r²SCAN+rVV10 predicts that hexagonal MoN(11-20)/tetragonal ZrSiO4(110) has a shortest distance across of 2.10 Å and an interface dipole of -0.269 eV.
DFT (r2SCAN) gives monoclinic Zn-Al compound Zn7Al5 (space group No. 12) a mean Bader basin volume (Zn) of 17.3 Å³ and a mean Bader basin volume (Al) of 14.1 Å³.
r²SCAN+rVV10 predicts that C18H12Br2N2Pd (space group P-1) has an energy above hull of 223 meV/atom, a cohesive energy of 5.27 eV/atom and a density of 2.22 g/cm³.
DFT (r2SCAN) gives trigonal calcium zinc phosphide CaZn2P2 (space group No. 164) (temperature: 600 K) a cubic forces at classical thermal displacements percent of harmonic of 30, a four phonon percent of heat carrying phonons scattering of 13 and a tunnelling percent of conductivity of 6.